DFT results

According to r²SCAN+rVV10, trigonal O₂SeY₂ (P3̄m1) has a unit cell volume (5 atoms) of 85.75 Å³ and a volume per atom of 17.15 Å³.
At the HSE12s level, tetragonal AgCaNiSi₂ (I4̄m2) shows a unit cell volume (10 atoms) of 171.5 Å³ and a volume per atom of 17.15 Å³.
According to r²SCAN+rVV10, triclinic Ag₃Au₅S₄ (P1̄) has a unit cell volume of 256.1 Å³, a number of atoms in the cell of 12 and a volume per atom of 21.34 Å³.
According to r²SCAN, cubic LiRh₂Sb (F4̄3m) has a unit cell volume (Z = 4) of 240.3 Å³.
According to r²SCAN+U, monoclinic Br₄F₂Rb₂U (C2/m) has a unit cell volume of 564.8 Å³ and a number of atoms in the cell of 18.
According to vdW-DF-cx, trigonal BClO₃Si (P3̄) has a unit cell volume of 214.7 Å³, a number of atoms in the cell of 12 and a volume per atom of 17.89 Å³.
According to r²SCAN+rVV10, hexagonal F₆SeZn (P6₃mc) has a unit cell volume of 206.9 Å³, a number of atoms in the cell of 16 and a volume per atom of 12.93 Å³.
According to HSE06+D3, monoclinic C₇H₅AtO₂ (P2₁) has a unit cell volume of 369.5 Å³ and a number of formula units Z of 2.